{"formula": "Zn3CrN4", "sg": "Pmn21", "case": "at 300 K", "xc": "r2SCAN", "median free path (heat carriers) [nm]": 350, "median speed (heat carriers) [km/s]": 3.2, "median lifetime (heat carriers) [ps]": 69}
{"formula": "double perovskite Ba2ScNbO6", "sg": "Fm-3m", "case": "at 300 K", "xc": "r2SCAN", "median free path (heat carriers) [nm]": 15, "median speed (heat carriers) [km/s]": 3.4, "median lifetime (heat carriers) [ps]": 6.2}
{"formula": "Mg30ZnFeO32", "sg": "P4/mmm", "case": "at 300 K", "xc": "r2SCAN+U", "median free path (heat carriers) [nm]": 270, "median speed (heat carriers) [km/s]": 5.9, "median lifetime (heat carriers) [ps]": 47}
{"formula": "orthorhombic Al2MgO4", "sg": "#63", "case": "temperature: 600 K", "xc": "r2SCAN", "median free path (heat carriers) [nm]": 5.1, "median speed (heat carriers) [km/s]": 5.0, "median lifetime (heat carriers) [ps]": 0.99}
{"formula": "orthorhombic Y2BaS4", "sg": "#63", "case": "temperature: 300 K", "xc": "r2SCAN+rVV10", "median free path (heat carriers) [nm]": 36, "median speed (heat carriers) [km/s]": 2.5, "median lifetime (heat carriers) [ps]": 12}
{"formula": "hexagonal SiC", "sg": "#186", "case": "temperature: 300 K", "xc": "r2SCAN", "median free path (heat carriers) [nm]": 510, "median speed (heat carriers) [km/s]": 6.8, "median lifetime (heat carriers) [ps]": 50}
{"formula": "tetragonal IrCuBa2O6", "sg": "#87", "case": "temperature: 300 K", "xc": "r2SCAN", "median free path (heat carriers) [nm]": 23, "median speed (heat carriers) [km/s]": 2.5, "median lifetime (heat carriers) [ps]": 7.5}
{"formula": "Hf(SeO3)2", "sg": "P21/c", "case": "at 300 K", "xc": "r2SCAN", "median free path (heat carriers) [nm]": 4.0, "median speed (heat carriers) [km/s]": 1.8, "median lifetime (heat carriers) [ps]": 2.4}
{"formula": "trigonal RhNiAsO6", "sg": "#163", "case": "temperature: 300 K", "xc": "r2SCAN+U", "median free path (heat carriers) [nm]": 52, "median speed (heat carriers) [km/s]": 3.5, "median lifetime (heat carriers) [ps]": 13}
{"formula": "orthorhombic Sr3SiO", "sg": "#62", "case": "temperature: 600 K", "xc": "r2SCAN+rVV10", "median free path (heat carriers) [nm]": 3.1, "median speed (heat carriers) [km/s]": 2.1, "median lifetime (heat carriers) [ps]": 1.8}
{"formula": "NiAu2F8", "sg": "P21/c", "case": "at 600 K", "xc": "r2SCAN+U", "median free path (heat carriers) [nm]": 6.8, "median speed (heat carriers) [km/s]": 1.5, "median lifetime (heat carriers) [ps]": 3.9}
{"formula": "tetragonal MoGd2O6", "sg": "#142", "case": "temperature: 300 K", "xc": "r2SCAN", "median free path (heat carriers) [nm]": 3.2, "median speed (heat carriers) [km/s]": 2.4, "median lifetime (heat carriers) [ps]": 2.0}
{"formula": "Ba6ZnRu2O12", "sg": "C2/m", "case": "at 300 K", "xc": "r2SCAN", "median free path (heat carriers) [nm]": 47, "median speed (heat carriers) [km/s]": 2.5, "median lifetime (heat carriers) [ps]": 13}
{"formula": "monoclinic Sr2NaIO6", "sg": "#14", "case": "temperature: 600 K", "xc": "r2SCAN", "median free path (heat carriers) [nm]": 11, "median speed (heat carriers) [km/s]": 2.7, "median lifetime (heat carriers) [ps]": 3.8}
{"formula": "orthorhombic ZnP2", "sg": "#33", "case": "temperature: 300 K", "xc": "r2SCAN", "median free path (heat carriers) [nm]": 440, "median speed (heat carriers) [km/s]": 3.2, "median lifetime (heat carriers) [ps]": 100}
{"formula": "monoclinic Ru2Gd5O12", "sg": "#12", "case": "temperature: 600 K", "xc": "r2SCAN", "median free path (heat carriers) [nm]": 31, "median speed (heat carriers) [km/s]": 2.8, "median lifetime (heat carriers) [ps]": 8.9}